monoclinic BiSn$_{3}$In (P2$_{1}$/m), (010)-oriented surface, film 8.0 angstroms in thickness / GGA-PBEsol / shortest distance between two atoms: 3.008 Å